First-principles data

| Compound | Space group | Theory | Remark | Magnetic moment per formula unit [μB] |
|---|---|---|---|---|
| ScGaS3 | R3m | r²SCAN+rVV10 | - | 0.00 |
| LiTl2VF6 | C2/c, monoclinic | r2SCAN meta-GGA | - | 0.00 |
| RuCo4Ga3 | P4/mmm, tetragonal | r2SCAN meta-GGA | doubtful; another spin order may be lower | 3.39 |
| B19 MoIr | Pmma, orthorhombic | r2SCAN meta-GGA | - | 0.00 |
| CrFe5Ir2N2 | I4/mmm, tetragonal | DFT (PBEsol) | doubtful: two programs disagree under PBEsol; another spin order may be lower | 9.53 |
| nickel(II) bromide (NiBr2) | P-3m1, trigonal | rev-vdW-DF2 | another spin order may be lower | 2.00 |
| LiBa8Ag7Te8F8 | I-4m2 | r²SCAN+rVV10 | - | 0.00 |
| Rb2KHoF6 | I4/m, tetragonal | DFT (PBEsol) | another spin order may be lower | 4.0 |
| MnNi5Zn6 | Immm, orthorhombic | vdW-DF-cx | - | 3.26 |
| indium gallium zinc oxide (ZnInGaO4) | R3m, rhombohedral | r2SCAN meta-GGA | - | 0.00 |
| Ca5Ni9 | R3m | r2SCAN meta-GGA | - | 1.57 |
| Mo2FeGe2 | Pnnm | DFT (PBE) | - | 0.00 |